Calculated properties

We ran r2SCAN+rVV10 on AlLuTiOx glass (Al:Lu:Ti = 56:33:11) (remark: a learned potential made the glass) and found that its density ρ is 5.58 g/cm³.

We ran r2SCAN+rVV10 on amorphous Si35Sr24Ti22Al19 oxide (remark: a learned potential made the glass) and found that its density ρ is 3.31 g/cm³.

When ZrBaOx glass (Zr:Ba = 86:14) is calculated with r2SCAN+rVV10 (remark: a learned potential made the glass), the density ρ is 5.377 g/cm³, the elastic modulus (E) is 110.766 GPa, the cation coordination number (mean) is 6.571, the bond length averaged over all bonds is 2.242 Å and the formation energy per atom is -3.617 eV atom⁻¹.

Experiment gives BaGe2 (I41/amd) a density of 5.6 g/cm³ (alpha-ThSi2 type, high-pressure phase, measured density). When ThSi2-type BaGe2 is calculated with r2SCAN, the density ρ is 5.55 g/cm³, the energy relative to competing phases is 49 meV per atom, the cohesive energy is 3.85 eV atom⁻¹ and the electronic density of states at the Fermi level N(EF) is 0.37 per eV per atom.

When Ta6PdSb (Cmcm) is calculated with PBEsol, the density ρ is 14.46 g/cm³, the energy relative to competing phases is 117 meV per atom and the electronic density of states at the Fermi level N(EF) is 0.77 per eV per atom.

When Co2As (phase not stated) is measured, the density is 8.28 g/cm³. We ran r2SCAN on Co2As (Pnma) and found that its density ρ is 8.81 g/cm³, its energy relative to competing phases is 126 meV per atom, its cohesive energy is 4.12 eV atom⁻¹ and its electronic density of states at the Fermi level N(EF) is 0.32 per eV per atom.

When Mo2SiS6 (P-3m1) is calculated with optB86b-vdW, the density ρ is 4.23 g/cm³ and the energy relative to competing phases is 27 meV per atom.

When Al8PdSc2 (P4/mmm) is calculated with r2SCAN, the density ρ is 3.64 g/cm³, the energy relative to competing phases is 12 meV per atom, the cohesive energy is 4.25 eV atom⁻¹ and the electronic density of states at the Fermi level N(EF) is 0.29 per eV per atom.

We ran r2SCAN+rVV10 on amorphous Hf58Sr42 oxynitride with 35% N (remark: a learned potential made the glass) and found that its density ρ is 7.28 g/cm³.

Experiment gives Al2MgCaBa2F14 (C2/c) a density of 4.18 g/cm³ (usovite, measured specific gravity). When Al2MgCaBa2F14 (C2/c) is calculated with r2SCAN+rVV10, the density ρ is 4.33 g/cm³, the energy relative to competing phases is -11 meV per atom and the cohesive energy is 5.54 eV atom⁻¹.

When Sn3ZnPt4La2 (P-4m2) is calculated with r2SCAN, the density ρ is 11.2 g/cm³.

We ran r2SCAN+rVV10 on ZnGaOx glass (Zn:Ga = 77:23) (remark: a learned potential made the glass) and found that its density ρ is 5.397 g/cm³, its elastic modulus (E) is 92.847 GPa, its cation coordination number (mean) is 4.200, its bond length averaged over all bonds is 1.958 Å and its formation energy per atom is -1.664 eV atom⁻¹.

Experiment gives SnBa2O4 (I4/mmm) a density of 6.4 g/cm³ (nanostructure, experimental, nanocrystalline powder, hydrostatic in toluene). When SnBa2O4 (P4/mmm) is calculated with r2SCAN, the density ρ is 6.61 g/cm³, the energy relative to competing phases is 37 meV per atom and the cohesive energy is 5.25 eV atom⁻¹.

We ran r2SCANh on RaZn7Sc16O32 (Cm) and found that its density ρ is 4.65 g/cm³ and its energy relative to competing phases is 114 meV per atom.

We ran r2SCAN+rVV10 on SiMgOx glass (Si:Mg = 77:23) (remark: a learned potential made the glass) and found that its density ρ is 2.32 g/cm³.

We ran r2SCAN on chalcopyrite MgSiAs2 (I-42d) and found that its density ρ is 3.59 g/cm³, its energy relative to competing phases is -21 meV per atom and its cohesive energy is 3.45 eV atom⁻¹.

When SnO2 (cassiterite, P42/mnm) is measured, the density is 6.99 g/cm³ (gem-quality mineral). When SnO2 (tetragonal, P42/mnm) is measured, the cohesive energy is 4.77 eV per atom (atomization enthalpy at 298 K, thermochemical cycle). We ran r2SCAN on rutile SnO2 (P42/mnm) (no spin) and found that its density ρ is 6.90 g/cm³ and its cohesive energy is 4.85 eV atom⁻¹.

We ran r2SCAN on Zr6Fe16Si7 (I4/mmm) and found that its density ρ is 6.88 g/cm³, its energy relative to competing phases is 66 meV per atom, its cohesive energy is 5.29 eV atom⁻¹ and its electronic density of states at the Fermi level N(EF) is 0.78 per eV per atom.

In experiments on CrBiO3 (C2/c), the density is 8.715 g/cm³ (perovskite, from unit-cell volume). We ran r2SCAN on CrBiO3 (C2/c) and found that its density ρ is 8.66 g/cm³, its energy relative to competing phases is 23 meV per atom and its cohesive energy is 4.69 eV atom⁻¹.

When SnMg2GeP4 (I-4) is calculated with r2SCAN, the density ρ is 3.21 g/cm³, the energy relative to competing phases is 7 meV per atom and the cohesive energy is 3.42 eV atom⁻¹.

We ran r2SCAN+U on MnCdMg14O16 (P4/mmm) and found that its density ρ is 4.08 g/cm³ and its energy relative to competing phases is 38 meV per atom.

When ZrRb2Cl6 (Fm-3m) is measured, the density is 2.94 g/cm³ (298 K). When vacancy-ordered double perovskite ZrRb2Cl6 is calculated with r2SCAN+rVV10, the density ρ is 3.10 g/cm³, the energy relative to competing phases is -134 meV per atom and the cohesive energy is 4.05 eV atom⁻¹.

We ran r2SCAN on CuGa3Sb2Te2 (P-4m2) and found that its density ρ is 5.695 g/cm³, its avg. NN distance rNN is 2.615 Å, its a is 4.304 Å, its c-axis length is 12.14 Å and its Ga-site bond length averaged over the 4 nearest neighbours is 2.656 Å.

When AgTi2 (I4/mmm) is calculated with r2SCAN, the density ρ is 6.60 g/cm³, the energy relative to competing phases is -6 meV per atom, the cohesive energy is 4.12 eV atom⁻¹ and the electronic density of states at the Fermi level N(EF) is 0.54 per eV per atom.

When ZrZn3S5 (Pmma) is calculated with r2SCAN, the density ρ is 4.05 g/cm³, the energy relative to competing phases is 65 meV per atom and the cohesive energy is 3.95 eV atom⁻¹.

We ran r2SCAN on AlNiMn2 (I-4m2) and found that its density ρ is 6.42 g/cm³.

We ran r2SCAN+U on FeCaTeO6 (P312) and found that its density ρ is 4.65 g/cm³ and its energy relative to competing phases is 33 meV per atom.

In the lab, ZnAg2GeS4 (tetragonal) shows a density of 4.6799 g/cm³ (calculated from X-ray lattice parameters). When ZnAg2GeS4 (I-42m) is calculated with r2SCAN+rVV10, the density ρ is 4.74 g/cm³, the energy relative to competing phases is 30 meV per atom and the cohesive energy is 3.49 eV atom⁻¹.

We ran r2SCAN on PdB (P21/m) and found that its density ρ is 8.79 g/cm³, its energy relative to competing phases is 62 meV per atom, its cohesive energy is 5.29 eV atom⁻¹ and its electronic density of states at the Fermi level N(EF) is 0.16 per eV per atom.

When ordered Mg0.5Zn0.5Se (Pmc21) is calculated with r2SCAN, the density ρ is 4.19 g/cm³, the energy relative to competing phases is 16 meV per atom and the cohesive energy is 3.21 eV atom⁻¹.

When TiSc2O5 (Cmcm) is calculated with r2SCAN, the density ρ is 3.62 g/cm³ and the cohesive energy is 7.02 eV atom⁻¹.

We ran r2SCAN on YCa2P (I4/mmm) and found that its density ρ is 2.94 g/cm³, its energy relative to competing phases is 208 meV per atom, its cohesive energy is 3.65 eV atom⁻¹ and its electronic density of states at the Fermi level N(EF) is 0.35 per eV per atom.